## CoAu2CuSn2 (Immm), +1.5% uniaxial strain along [100]
TASK results
remark: not the ground state; doubtful: the run may have ended in a false, metastable or unconverged electronic or spin state
electronic DOS in a window of about ±0.2 eV centered on the Fermi energy: 0.553 states/eV per atom
spin polarization near E_F: -51.47 %
largest on-site spin moment: 1.717 μ_B

## MgNiAs (R-3m, No. 166)
r2SCAN results
interband contribution to ε_2 at 3 eV: 10
interband contribution to ε_2 at 5 eV: 8.8

## BaMn₂Ru₄O₁₁ (C2/c, No. 15)
r2SCAN results
highest magnetic moment on any atom: 3.52 μ_B
μ_0M: 0.11 T
energy gain of the FM state over the most stable alternative spin configuration: -108 meV per magnetic atom

## FeB-type ZrGe, (001) surface plane
r2SCAN results
work function φ: 3.77 eV